{"compound": "Rb2HgSnTe4", "space_group": "I-42m, #121", "method": "r2SCAN+rVV10 shifted to the HSE06 gap", "ordinary refractive index at 589 nm": 3.37, "nc(589 nm)": 3.93}
{"compound": "LiMgOF", "space_group": "P4/mmm, #123", "method": "HSEsol", "mean atomic volume [Å³ per atom]": 8.6}
{"compound": "AmBS3", "space_group": "Pna21, #33", "method": "r2SCAN meta-GGA", "B–S nearest-neighbor distance [Å]": 1.80, "Am–S nearest-neighbor distance [Å]": 2.87}
{"compound": "Sc3Ge2", "space_group": "Cmme, #67", "method": "r2SCAN meta-GGA", "D_calc [g/cc]": 4.65, "E_hull (compound itself excluded from the hull) [meV atom⁻¹]": 18, "E_coh per atom [eV atom⁻¹]": 4.87, "total density of states (TDOS) at EF [per eV per atom]": 0.50}
{"compound": "Cr2Mn3Al", "space_group": "P4/mmm, #123", "system": "(001) in-plane biaxial strain of +3%", "method": "HSEsol", "lowest zone-center optical phonon frequency (negative if imaginary) [cm-1]": 101.6}
{"compound": "Zr12PtIn3", "space_group": "P4/mmm, #123", "method": "r2SCAN meta-GGA", "real part of the dielectric constant at a wavelength of 633 nm": -6.8, "imaginary dielectric function ε2(633 nm)": 20}
{"compound": "Al3O4F", "space_group": "Cc", "system": "at 600 K", "method": "r2SCAN meta-GGA", "median mean free path (MFP) of heat-conducting phonons [nm]": 11, "median group velocity of heat-carrying phonons [km/s]": 5.2, "median relaxation time τ of the heat carriers [ps]": 1.9}
{"compound": "wurtz-kesterite CZSiS", "system": "Si antisite on the Zn site", "method": "HSE06 hybrid DFT", "remark": "further charges may be stable", "E(+2/0) - E_VBM [eV]": 1.24, "E_CBM - E(+2/0) [eV]": 1.81, "E(0/-2) - E_VBM [eV]": 2.57, "E_CBM - E(0/-2) [eV]": 0.49, "E(-2/-3) - E_VBM [eV]": 2.80, "E_CBM - E(-2/-3) [eV]": 0.25}
{"compound": "Ti3Pd2Al3", "space_group": "Pmmm, #47", "method": "r2SCAN meta-GGA", "Ti 3d partial density of states at the Fermi level per eV per Ti atom": 0.96, "Pd 4d partial density of states at the Fermi level per eV per Pd atom": 0.22, "Al 3p partial density of states at the Fermi level per eV per Al atom": 0.19}
{"compound": "BaAu2InS4", "space_group": "I222, #23", "method": "HSE06 hybrid DFT", "electronic DOS in a window of about ±0.2 eV centered on the Fermi energy [states/eV per atom]": 0.268}
{"compound": "Cs2KCu3P2", "space_group": "R-3m, #166", "method": "r2SCAN with spin–orbit coupling", "magnitude of the valence-band spin splitting [meV]": 0.00, "valence-band spin-splitting constant [eV Å]": 0.00, "spin-orbit-induced spin splitting in the conduction band [meV]": 0.00, "linear spin-splitting coefficient of the conduction band [eV Å]": 0.00}
{"compound": "La3NiAlS7", "space_group": "P63, #173", "system": "absolute temperature 300 K", "method": "r2SCAN meta-GGA", "phonon thermal conductivity along the a axis [W m-1 K-1]": 1.6, "κL along b [W m-1 K-1]": 1.6, "κL along c [W m-1 K-1]": 2.4}
{"compound": "Ba3Bi2FeO9", "space_group": "P-3m1, #164", "method": "r2SCAN+U", "remark": "metallic, and in good metals electrons carry most of the heat", "Pugh's ratio B/G": 1.77, "longitudinal elastic wave velocity (vl) [km/s]": 5.54, "shear sound velocity [km/s]": 3.14, "Debye velocity [km/s]": 3.50, "Debye temperature [K]": 423, "theoretical minimum κL [W m-1 K-1]": 1.1}
{"compound": "ScCrF5", "space_group": "P21/c, #14", "method": "r2SCAN+U", "asymptotic Curie temperature [K]": 12}
{"compound": "Ba3NbAs3O", "space_group": "Pnma, #62", "method": "r2SCAN+rVV10", "formation energy per atom [eV atom⁻¹]": -1.69}
{"compound": "ZrV4B2", "space_group": "Cmmm, #65", "method": "r2SCAN meta-GGA", "net spin moment [μB/atom]": 0.00}